Simulation summary

formula, symmetry, method, remark, result
LaCeNi2Bi2, "P-4m2, no. 115", DFT (PBEsol), doubtful; another spin order may be lower, magnetic moment per formula unit 0.84 μB
Ag2AuRhS4, "P2/m, no. 10", HSE06 hybrid DFT, -, magnetic moment per formula unit 0.00 μB
AuNdO2, "R-3m, no. 166", DFT (PBEsol), another spin order may be lower, net moment 2.88 μB/formula unit
RhTi3V4S14, "P1, no. 1", r2SCAN meta-GGA, the magnetic order is undecided, magnetic moment 7.00 μB/formula unit
BeCo, "Pm-3m, no. 221", WC, -, net magnetic moment 0.31 μB per formula unit
Ta7N9, "P321, no. 150", r2SCAN meta-GGA, -, net moment 0.00 μB/formula unit
Zr3O5(SO4), "P-3, no. 147", r²SCAN+rVV10, -, net magnetic moment 0.00 μB per formula unit
PbSn4SiO4(PO4)2, "P21, no. 4", r²SCAN+rVV10, -, magnetic moment per formula unit 0.00 μB
BaIr2Ge2, "I4/mmm, no. 139", r²SCAN+rVV10, -, magnetic moment per formula unit 0.00 μB
TmAu2, "I4/mmm, no. 139", r2SCAN meta-GGA, 4f moments left out, total spin moment 0.00 μB per formula unit
BaSc2O4, "C2/c, no. 15", r2SCAN meta-GGA, -, total magnetic moment 0.00 μB/formula unit
Zr4MoZn3, "Im-3m, no. 229", r2SCAN meta-GGA, -, magnetic moment 0.00 μB/formula unit